Computed values

When NdBr₃ [Cmcm] is calculated with r2SCAN+D3(BJ), the volume of the unit cell (Z = 4) is 475.6 Å³ and the volume per atom is 29.73 Å³.
We ran r2SCAN+D3(BJ) on Nowotny–Juza LiCdN and found that its volume of the unit cell (Z = 4) is 148.6 Å³ and its volume per atom is 12.39 Å³.
We ran DFT-r2SCAN on Ta₃W₂Mo [Cmmm] and found that its volume of the unit cell (Z = 2) is 201.2 Å³.
We ran DFT (LDA) on CaAlF₆ [Fm3̄m] and found that its volume of the unit cell (32 atoms) is 500.1 Å³.
We ran non-SCC DFTB (tight binding) on alpha-cristobalite SiO2 [P41212] and found that its volume of the unit cell is 162.2 Å³ and its number of atoms in the cell is 12.
We ran DFT-PBEsol on HfMnP [P6̄2m] and found that its volume of the unit cell is 122.1 Å³, its number of atoms in the cell is 9 and its volume per atom is 13.57 Å³.
We ran DFT (LDA) on Mg2Hg3Te5 [I-4m2] and found that its volume of the unit cell is 664.4 Å³, its number of atoms in the cell is 20 and its volume per atom is 33.22 Å³.
We ran r2SCAN+rVV10 on BaAu₂Bi₂ [P2₁/m] and found that its volume of the unit cell (Z = 2) is 283.3 Å³.
We ran DFT-r2SCAN on Pb2Se3 [C2/c] (remark: doubtful: it relaxed to a cell whose proportions differ from the given one's by over 8%) and found that its volume of the unit cell (Z = 4) is 580.6 Å³.
When CaYS2 [P4/mmm] is calculated with LAK, the volume of the unit cell is 89.27 Å³ and the number of formula units Z is 1.
We ran DFT-HSE06 on Sr₂ZnCoO₄ [P3₁21] and found that its volume of the unit cell is 366.0 Å³ and its number of atoms in the cell is 24.
We ran r2SCAN+U on FrMgFeF₆ [Imma] and found that its volume of the unit cell (36 atoms) is 561.6 Å³ and its volume per atom is 15.60 Å³.
We ran DFT-r2SCAN on Pd₃AuZn [C2/c] and found that its volume of the unit cell (20 atoms) is 304.0 Å³.
When LaOsO₄ [P2₁/c] is calculated with DFT-r2SCAN, the volume of the unit cell (Z = 4) is 317.5 Å³.
We ran optPBE-vdW on LaYC₄ [Cmmm] and found that its volume of the unit cell is 189.1 Å³ and its number of formula units Z is 2.
When KTlS3 [Cmc21] is calculated with r2SCAN+rVV10, the volume of the unit cell is 520.2 Å³, the number of atoms in the cell is 20 and the volume per atom is 26.01 Å³.
We ran MACE-MPA-0 (machine-learned potential) on Pd₅Ag [P4/mmm] and found that its volume of the unit cell is 95.43 Å³ and its number of atoms in the cell is 6.
We ran DFT-HSE06 on Sc4GaC2Bi [P-6m2] and found that its volume of the unit cell (8 atoms) is 143.7 Å³.
We ran r2SCAN+U on MoPO₄ [P4₁22] and found that its volume of the unit cell (Z = 4) is 273.6 Å³.
We ran DFT-r2SCAN on Ba₂CdSe₃ [Pnma] and found that its volume of the unit cell is 760.8 Å³ and its number of formula units Z is 4.
When InLa₂Zn₃Al₄ [P4̄m2] is calculated with DFT-r2SCAN, the volume of the unit cell (10 atoms) is 207.5 Å³.
We ran DFT-PBE on Ba₄Bi₂O₉ [P321] and found that its volume of the unit cell is 277.3 Å³ and its number of atoms in the cell is 15.
When NaInSb2 [P-421m] is calculated with r2SCAN+rVV10, the volume of the unit cell (8 atoms) is 282.7 Å³.
We ran DFT-r2SCAN on Ni₄Cu₃In [Pmma] and found that its volume of the unit cell is 190.7 Å³ and its number of formula units Z is 2.